{"compound": "wurtzite GaP", "space_group": "No. 186", "method": "r2SCAN meta-GGA", "total magnetic moment [μB per formula unit]": 0.00}
{"compound": "MnFe2Co3", "space_group": "No. 65", "method": "r2SCAN meta-GGA", "total magnetic moment [μB per formula unit]": 13.96}
{"compound": "CoCu3", "space_group": "No. 65", "method": "PW91", "remark": "another spin order may be lower", "total magnetic moment [μB per formula unit]": 1.23}
{"compound": "Ti2Be2CN2", "space_group": "No. 166", "method": "r2SCAN meta-GGA", "total magnetic moment [μB per formula unit]": 0.00}
{"compound": "Na3NiF6", "space_group": "No. 14", "method": "r2SCAN+rVV10", "total magnetic moment [μB per formula unit]": 0.00}
{"compound": "Fe4S5", "space_group": "No. 85", "method": "r2SCAN+rVV10", "total magnetic moment [μB per formula unit]": 0.00}
{"compound": "Ag4Se", "space_group": "No. 14", "method": "r2SCAN+rVV10", "total magnetic moment [μB per formula unit]": 0.00}
{"compound": "KMn4NCl6", "space_group": "No. 216", "method": "r2SCAN+U", "total magnetic moment [μB per formula unit]": 0.00}
{"compound": "Ge2MnTe4", "space_group": "No. 12", "method": "MGGAC", "remark": "another spin order may be lower", "total magnetic moment [μB per formula unit]": 3.77}
{"compound": "CdAl4P4Se", "space_group": "No. 160", "method": "r2SCAN+rVV10", "total magnetic moment [μB per formula unit]": 0.00}
{"compound": "KNaAu2O4", "space_group": "Amm2", "method": "r2SCAN+rVV10", "total magnetic moment [μB per formula unit]": 0.00}
{"compound": "MnCoAl2", "space_group": "No. 123", "method": "GGA-PBE", "total magnetic moment [μB per formula unit]": 1.53}
{"compound": "AgMnO2", "space_group": "No. 12", "method": "SCAN", "remark": "not the ground state", "total magnetic moment [μB per formula unit]": 4.0}
{"compound": "Mo3MnN4", "space_group": "No. 10", "method": "GGA-PBE", "remark": "another spin order may be lower", "total magnetic moment [μB per formula unit]": 1.32}
{"compound": "LaOsGe3", "space_group": "No. 107", "method": "r2SCAN meta-GGA", "total magnetic moment [μB per formula unit]": 0.00}
{"compound": "CuAlGaO4", "space_group": "No. 74", "method": "PBEsol+D3", "remark": "another spin order may be lower", "total magnetic moment [μB per formula unit]": 1.00}
{"compound": "NpPd5Al2", "space_group": "No. 139", "method": "PBEsol+SOC", "remark": "not the ground state", "total magnetic moment [μB per formula unit]": 3.17}
{"compound": "NaScTi2O6", "space_group": "No. 146", "method": "r2SCAN meta-GGA", "total magnetic moment [μB per formula unit]": 0.00}
{"compound": "Na2CuVO4", "space_group": "No. 31", "method": "r2SCAN meta-GGA", "total magnetic moment [μB per formula unit]": 0.00}
{"compound": "CaMnAgGe2", "space_group": "No. 22", "method": "DFT-LDA", "remark": "another spin order may be lower", "total magnetic moment [μB per formula unit]": 3.87}
{"compound": "W3TiC4", "space_group": "No. 187", "method": "HISS", "remark": "another spin order may be lower", "total magnetic moment [μB per formula unit]": 0.51}
{"compound": "Mg2Ti3C2O3", "space_group": "No. 166", "method": "GGA-PBEsol", "total magnetic moment [μB per formula unit]": 0.00}
{"compound": "Sr4MnRe2O12", "space_group": "No. 160", "method": "PBE+U", "remark": "another spin order may be lower", "total magnetic moment [μB per formula unit]": 5.00}
{"compound": "La4Rh2Br3", "space_group": "P-3m1", "method": "r2SCAN+D4", "total magnetic moment [μB per formula unit]": 0.00}